Crystal	Space group	Case	Theory	Result
HZO	Pc	strontium-for-hafnium substitution adjacent to a scandium-for-hafnium substitution, an ordered alloy	HSE	transition level ε(0/−1) measured from the VBM 0.86 eV; transition level ε(0/−1) measured down from the CBM 4.72 eV; transition level ε(−1/−3) measured from the VBM 1.60 eV; transition level ε(−1/−3) measured down from the CBM 3.98 eV
monoclinic tellurium disulfide	C2	-	HSE06+SOC	Seebeck coefficient S of the undoped material in its most conductive direction at 900 K 610 μV K⁻¹; intrinsic thermopower along the second most conductive direction at 900 K -30 μV K⁻¹; thermopower S at 900 K (undoped, direction of third-highest electrical conductivity) 374 μV K⁻¹
rhombohedral rhenium trichloride	R-3m	-	r2SCAN+rVV10	hole eff. mass (ab plane) 14 m₀
tetragonal Sr2IrPd3Ga4	P-4m2	-	r²SCAN	mean atomic volume 19.6 Å^3/atom